formula, theory, fraction of electron scattering due to polar phonons in the pure crystal at 900 K [%], AMSET n-type PF_best/PF_worst at 900 K and the optimal doping for the best axis, "peak n-type thermoelectric power factor S²σ at 900 K along the most favorable axis, from AMSET [μW/(cm K²)]", n-type electrical conductivity from AMSET at a carrier density of 10¹⁹ cm⁻³ and T = 900 K [S/cm], electron mobility at n = 10¹⁹ cm⁻³ and 900 K (AMSET) [cm2/V·s]
schafarzikite-type ZnSb2O4, "AMSET without the carriers' screening of phonons (r²SCAN's bands fitted to HSE06's, with spin-orbit coupling)", 95, 11.6, 11.8, 2, 1